Compound	Symmetry	System	Method	Remark	Zero phonon line (hole capture at charge +3) [eV]	Relaxation energy (hole capture at charge +3) [eV]	Mean phonon energy (hole capture at charge +3) [meV]	Lower bound on the Huang Rhys factor (hole capture at charge +3)	Classical barrier to nonradiative capture (hole capture at charge +3) [eV]	Emission peak if radiative (hole capture at charge +3) [eV]
SrTiO3	P4mm	Ti self-interstitial	r2SCAN with HSE06 band edges	further charges may be stable; By its imaginary polar vibration the perfect crystal would distort at 0 K, and these numbers are for the undistorted form	2.55	0.63	63	10.0	1.47	1.92